Computed values

Compound & Space group & System & Functional & Remark & Result \\
\hline
AcZnAl$_{3}$ & I4mm & - & r2SCAN meta-GGA & - & reflectance at 450 nm 62 %; reflectance at 550 nm 60 %; reflectance at 633 nm 59 %; reflectance at 650 nm 59 % \\
Sr$_{3}$Al$_{2}$Ge$_{3}$O$_{12}$ & Ia$\bar{3}$d & - & HSE06 hybrid DFT & - & calculated smallest valence-to-conduction band separation at the same k-point 5.30 eV; calculated band gap in the presence of spin-orbit coupling 5.29 eV; density 5.05 g/cm3; energy relative to competing phases 41 meV/atom \\
BaPr$_{2}$Lu$_{2}$O$_{7}$ & P2$_{1}$ & - & r2SCAN meta-GGA & - & volume 15.9 Å3/atom \\
AgCdInSe3 & Cm & electrons & r2SCAN+SOC & The undoped crystal's own electrons and holes change the coefficient by 10 μV/K or more up to 10¹⁸ per cm³ at 600 K and up to 10¹⁹ at 900 K, and the second set's often at heavier doping and lower temperature too. Those values hang on the gap, and on giving electrons and holes the same relaxation time. r2SCAN usually makes a gap too narrow. HSE06 gives these bands a gap of 0.71 eV & Seebeck coefficient at 600 K and a carrier concentration of 1e+18 cm⁻³ -130 uV/K; Seebeck coefficient at 600 K and a carrier concentration of 1e+19 cm⁻³ -106 uV/K \\
MgNi(BO$_{3}$)$_{2}$ & R$\bar{3}$ & - & r2SCAN+U & - & magnetization M 0.00 μ_B/atom \\
Rb$_{5}$ZnGeBr$_{3}$ & Cmcm & - & r2SCAN meta-GGA & - & heat of formation -1.20 eV atom⁻¹ \\
Hf$_{3}$ZrNi$_{4}$Ga$_{2}$BiSb & C2 & - & DFT (PBEsol) & - & heat of formation -0.63 eV atom⁻¹ \\
HfMo$_{2}$ (110) (Fd$\bar{3}$m) on top of BiVO$_{4}$ (010) (Pbcn) & - & - & r2SCAN+rVV10 & - & shortest nearest-neighbour distance across the interface 2.02 Å; interface dipole potential step ΔV -0.806 eV \\
VO(SeO3)·H2O & P-1 & - & r2SCAN+U+rVV10 & - & magnetization M 0.00 μ_B/atom \\
Lu2YAlO6 & R-3 & - & r2SCAN meta-GGA & - & softest optical mode frequency at q = 0 (negative if unstable) 115.8 cm⁻¹ \\
ZnNiO$_{2}$ & Pmmm & - & HSE06+BSE & - & ground-state direct-exciton binding energy 2.764 eV \\
Ir3Ni2Cu & P3m1 & - & PET-OMat-S (machine-learned potential) & - & volume 13.1 Å3/atom \\
Ce$_{2}$H$_{2}$BrCl$_{3}$ & P3m1 & - & r2SCAN+rVV10 & - & heat of formation -1.99 eV atom⁻¹ \\
CoRh2Zn & Fm-3m & - & r2SCAN meta-GGA & - & imaginary dielectric function ε$_{2}$ (interband only) at 0.5 eV 14; imaginary dielectric function ε$_{2}$ (interband only) at 0.75 eV 27; imaginary dielectric function ε$_{2}$ (interband only) at 1 eV 53; imaginary dielectric function ε$_{2}$ (interband only) at 1.25 eV 50; imaginary dielectric function ε$_{2}$ (interband only) at 1.5 eV 42; imaginary dielectric function ε$_{2}$ (interband only) at 2 eV 28 \\
LiMg$_{2}$AlTe$_{4}$ & I$\bar{4}$2m & at 1.5 GPa & DFT (PBEsol) & - & volume 30.2 Å3/atom \\
Pd$_{2}$GeSi & Pmc2$_{1}$ & - & DFT (PBEsol) & - & heat of formation -0.55 eV atom⁻¹ \\
gallium tantalate & Pnc2 & - & r2SCAN meta-GGA & - & Bader volume averaged over Ga sites 7.1 Å^3; Bader volume averaged over Ta sites 9.0 Å^3; Bader volume averaged over O sites 11.9 Å^3 \\
Hf$_{3}$Te$_{4}$(11$\bar{2}$0) slab & P6$_{3}$/m & - & r2SCAN+rVV10 & - & γ$_{surf}$ 0.76 J m⁻² \\
Ta2Si3C5 & P3m1 & - & MACE-MPA-0 (machine-learned potential) & - & heat of formation -0.01 eV atom⁻¹ \\
Hg5Se3Te2 & C2/m & - & GAM & - & near-Fermi-level density of states (DOS, window half-width ≈ 0.2 eV) 0.433 states/eV per atom \\
PdPtAg$_{2}$ & R3m & - & r2SCAN meta-GGA & - & imaginary dielectric function ε$_{2}$ (interband only) at 0.5 eV 31; imaginary dielectric function ε$_{2}$ (interband only) at 0.75 eV 22; imaginary dielectric function ε$_{2}$ (interband only) at 1 eV 24; imaginary dielectric function ε$_{2}$ (interband only) at 1.25 eV 21; imaginary dielectric function ε$_{2}$ (interband only) at 1.5 eV 18; imaginary dielectric function ε$_{2}$ (interband only) at 2 eV 14 \\
HfZrP2S2 & Imm2 & - & r2SCAN meta-GGA & - & elastic stiffness C11 196 GPa; elastic stiffness C12 49.1 GPa; elastic stiffness C13 70.4 GPa; elastic stiffness C22 338 GPa; elastic stiffness C23 70.2 GPa; elastic stiffness C33 221 GPa \\
Sr$_{3}$Ni$_{4}$In$_{4}$(211) slab & I$\bar{4}$3m & no spin & DFT (PBEsol) & - & γ$_{surf}$ 0.99 J m⁻² \\
Ti$_{11}$CrAl$_{6}$N$_{6}$ & P31m & double counting: following, bands: r2scan, kelvin: 600 & r2SCAN+DMFT at 600 K, paramagnetic & - & band gap of the paramagnetic state from DMFT 0.0 eV \\